Simulation summary

[r2SCAN + spin-orbit coupling] Mg3MoO6 [R-3, rhombohedral], electrons: maximum power factor per unit relaxation time (PF/τ) at 300 K = 19 ×10¹⁰ W/(m K² s), maximum power factor per unit relaxation time (PF/τ) at 600 K = 22 ×10¹⁰ W/(m K² s), maximum power factor per unit relaxation time (PF/τ) at 900 K = 21 ×10¹⁰ W/(m K² s)
[HSE06 + spin-orbit coupling] Rb2ZnH4 [Pnma, orthorhombic], electrons: maximum power factor per unit relaxation time (PF/τ) at 300 K = 17 ×10¹⁰ W/(m K² s), maximum power factor per unit relaxation time (PF/τ) at 600 K = 36 ×10¹⁰ W/(m K² s), maximum power factor per unit relaxation time (PF/τ) at 900 K = 53 ×10¹⁰ W/(m K² s)
[r2SCAN + spin-orbit coupling] Ba2PdF6 [Cmce], electrons (remark: The electrons are so heavy that they may hop rather than move in bands, which the calculation assumes): maximum power factor per unit relaxation time (PF/τ) at 300 K = 3.7 ×10¹⁰ W/(m K² s), maximum power factor per unit relaxation time (PF/τ) at 600 K = 2.3 ×10¹⁰ W/(m K² s), maximum power factor per unit relaxation time (PF/τ) at 900 K = 1.6 ×10¹⁰ W/(m K² s)
[HSE06 + spin-orbit coupling] InAl(BO3)2 [R-3], holes: maximum power factor per unit relaxation time (PF/τ) at 300 K = 35 ×10¹⁰ W/(m K² s), maximum power factor per unit relaxation time (PF/τ) at 600 K = 52 ×10¹⁰ W/(m K² s), maximum power factor per unit relaxation time (PF/τ) at 900 K = 56 ×10¹⁰ W/(m K² s)
[r2SCAN + spin-orbit coupling] HoAgPb [P63mc, hexagonal], electrons (remark: The undoped crystal's own electrons and holes change the coefficient by 10 μV/K or more up to 10²¹ per cm³ at 300 K, up to 10²¹ at 600 K and up to 10²¹ at 900 K, and the second set's often at heavier doping and lower temperature too. Those values hang on the overlap, and on giving electrons and holes the same relaxation time. r2SCAN can close a real gap): maximum power factor per unit relaxation time (PF/τ) at 300 K = 2.0 ×10¹⁰ W/(m K² s), maximum power factor per unit relaxation time (PF/τ) at 600 K = 7.9 ×10¹⁰ W/(m K² s), maximum power factor per unit relaxation time (PF/τ) at 900 K = 15 ×10¹⁰ W/(m K² s)
[HSE06 + spin-orbit coupling] ordered Mg0.5Zn0.5Te [I-42d, tetragonal], holes: maximum power factor per unit relaxation time (PF/τ) at 300 K = 6.7 ×10¹⁰ W/(m K² s), maximum power factor per unit relaxation time (PF/τ) at 600 K = 19 ×10¹⁰ W/(m K² s), maximum power factor per unit relaxation time (PF/τ) at 900 K = 36 ×10¹⁰ W/(m K² s)
[HSE06 + spin-orbit coupling] GaGeO3 [P-31m, trigonal], electrons: maximum power factor per unit relaxation time (PF/τ) at 300 K = 2.3 ×10¹⁰ W/(m K² s), maximum power factor per unit relaxation time (PF/τ) at 600 K = 6.3 ×10¹⁰ W/(m K² s), maximum power factor per unit relaxation time (PF/τ) at 900 K = 11 ×10¹⁰ W/(m K² s)
[HSE06 + spin-orbit coupling] BaZrWO6 [P-31c, trigonal], holes: maximum power factor per unit relaxation time (PF/τ) at 300 K = 7.6 ×10¹⁰ W/(m K² s), maximum power factor per unit relaxation time (PF/τ) at 600 K = 15 ×10¹⁰ W/(m K² s), maximum power factor per unit relaxation time (PF/τ) at 900 K = 20 ×10¹⁰ W/(m K² s)
[r2SCAN + spin-orbit coupling] Al2GeTe4 [I-4, tetragonal], holes (remark: The undoped crystal's own electrons and holes change the coefficient by 10 μV/K or more up to 10¹⁸ per cm³ at 600 K and up to 10¹⁹ at 900 K, and the second set's often at heavier doping and lower temperature too. Those values hang on the gap, and on giving electrons and holes the same relaxation time. r2SCAN usually makes a gap too narrow. HSE06 gives these bands a gap of 0.88 eV): maximum power factor per unit relaxation time (PF/τ) at 300 K = 19 ×10¹⁰ W/(m K² s), maximum power factor per unit relaxation time (PF/τ) at 600 K = 38 ×10¹⁰ W/(m K² s), maximum power factor per unit relaxation time (PF/τ) at 900 K = 52 ×10¹⁰ W/(m K² s)
[r2SCAN + spin-orbit coupling] Ba2Nb2O7 [Cmc21, orthorhombic], holes: maximum power factor per unit relaxation time (PF/τ) at 300 K = 15 ×10¹⁰ W/(m K² s), maximum power factor per unit relaxation time (PF/τ) at 600 K = 21 ×10¹⁰ W/(m K² s), maximum power factor per unit relaxation time (PF/τ) at 900 K = 24 ×10¹⁰ W/(m K² s)
[HSE06 + spin-orbit coupling] ScSeS [C2/m, monoclinic], electrons: maximum power factor per unit relaxation time (PF/τ) at 300 K = 6.9 ×10¹⁰ W/(m K² s), maximum power factor per unit relaxation time (PF/τ) at 600 K = 19 ×10¹⁰ W/(m K² s), maximum power factor per unit relaxation time (PF/τ) at 900 K = 32 ×10¹⁰ W/(m K² s)
[r2SCAN + spin-orbit coupling] NaTaN2 [R-3m], holes: (PF/τ)_max (300 K, abs(S) ≥ 100 μV/K) = 9.4 ×10¹⁰ W/(m K² s)
[r2SCAN + spin-orbit coupling] BaAgSF [P4/nmm, tetragonal], holes: maximum power factor per unit relaxation time (PF/τ) at 300 K = 14 ×10¹⁰ W/(m K² s), maximum power factor per unit relaxation time (PF/τ) at 600 K = 25 ×10¹⁰ W/(m K² s), maximum power factor per unit relaxation time (PF/τ) at 900 K = 32 ×10¹⁰ W/(m K² s)
[HSE06 + spin-orbit coupling] MgHfPt2Sb2 [I-42d, tetragonal], electrons: (PF/τ)_max (300 K, abs(S) ≥ 100 μV/K) = 0.86 ×10¹⁰ W/(m K² s), (PF/τ)_max (600 K, abs(S) ≥ 100 μV/K) = 3.4 ×10¹⁰ W/(m K² s)
[HSE06 + spin-orbit coupling] Li3LaBi2 [P-3m1, trigonal], electrons: maximum power factor per unit relaxation time (PF/τ) at 300 K = 8.5 ×10¹⁰ W/(m K² s), maximum power factor per unit relaxation time (PF/τ) at 600 K = 28 ×10¹⁰ W/(m K² s), maximum power factor per unit relaxation time (PF/τ) at 900 K = 49 ×10¹⁰ W/(m K² s)
[HSE06 + spin-orbit coupling] MgTiIrGa [F-43m, cubic], holes: (PF/τ)_max (300 K, abs(S) ≥ 100 μV/K) = 17 ×10¹⁰ W/(m K² s)
[HSE06 + spin-orbit coupling] KSeO2F (potassium fluoroselenite) [P21/m, monoclinic], electrons: maximum power factor per unit relaxation time (PF/τ) at 300 K = 20 ×10¹⁰ W/(m K² s), maximum power factor per unit relaxation time (PF/τ) at 600 K = 53 ×10¹⁰ W/(m K² s), maximum power factor per unit relaxation time (PF/τ) at 900 K = 75 ×10¹⁰ W/(m K² s)
[HSE06 + spin-orbit coupling] Cd2BeO3 [Cmc21], holes: maximum power factor per unit relaxation time (PF/τ) at 300 K = 24 ×10¹⁰ W/(m K² s), maximum power factor per unit relaxation time (PF/τ) at 600 K = 49 ×10¹⁰ W/(m K² s), maximum power factor per unit relaxation time (PF/τ) at 900 K = 63 ×10¹⁰ W/(m K² s)
[HSE06 + spin-orbit coupling] K2ZnH4 (potassium tetrahydridozincate) [Pnma, orthorhombic], electrons: maximum power factor per unit relaxation time (PF/τ) at 300 K = 14 ×10¹⁰ W/(m K² s), maximum power factor per unit relaxation time (PF/τ) at 600 K = 34 ×10¹⁰ W/(m K² s), maximum power factor per unit relaxation time (PF/τ) at 900 K = 52 ×10¹⁰ W/(m K² s)
[r2SCAN + spin-orbit coupling] Na3Ir(NO2)6 (sodium hexanitroiridate(III)) [R-3m, rhombohedral], electrons (remark: The electrons are so heavy that they may hop rather than move in bands, which the calculation assumes): maximum power factor per unit relaxation time (PF/τ) at 300 K = 12 ×10¹⁰ W/(m K² s), maximum power factor per unit relaxation time (PF/τ) at 600 K = 9.9 ×10¹⁰ W/(m K² s), maximum power factor per unit relaxation time (PF/τ) at 900 K = 8.3 ×10¹⁰ W/(m K² s)
[HSE06 + spin-orbit coupling] rutile magnesium fluoride, holes: maximum power factor per unit relaxation time (PF/τ) at 300 K = 6.8 ×10¹⁰ W/(m K² s), maximum power factor per unit relaxation time (PF/τ) at 600 K = 19 ×10¹⁰ W/(m K² s), maximum power factor per unit relaxation time (PF/τ) at 900 K = 33 ×10¹⁰ W/(m K² s)
[HSE06 + spin-orbit coupling] Y2SnSe4 [C2/m, monoclinic], holes: maximum power factor per unit relaxation time (PF/τ) at 300 K = 3.3 ×10¹⁰ W/(m K² s), maximum power factor per unit relaxation time (PF/τ) at 600 K = 9.9 ×10¹⁰ W/(m K² s), maximum power factor per unit relaxation time (PF/τ) at 900 K = 19 ×10¹⁰ W/(m K² s)
[r2SCAN + spin-orbit coupling] Ag2GeTe3 [Cc, monoclinic], electrons (remark: The undoped crystal's own electrons and holes change the coefficient by 10 μV/K or more up to 10¹⁸ per cm³ at 300 K, up to 10¹⁹ at 600 K and up to 10²⁰ at 900 K, and the second set's often at heavier doping and lower temperature too. Those values hang on the gap, and on giving electrons and holes the same relaxation time. r2SCAN usually makes a gap too narrow. HSE06 gives these bands a gap of 0.27 eV): (PF/τ)_max (300 K, abs(S) ≥ 100 μV/K) = 3.8 ×10¹⁰ W/(m K² s)
[HSE06 + spin-orbit coupling] WO(P2O7) [Pnma], electrons: maximum power factor per unit relaxation time (PF/τ) at 300 K = 31 ×10¹⁰ W/(m K² s), maximum power factor per unit relaxation time (PF/τ) at 600 K = 46 ×10¹⁰ W/(m K² s), maximum power factor per unit relaxation time (PF/τ) at 900 K = 53 ×10¹⁰ W/(m K² s)